When Y5MgAg4 in P4/mmm is calculated with r²SCAN, the nearest neighbours (Y–Ag) is 3.11 Å and the nearest neighbours (Y–Mg) is 3.29 Å.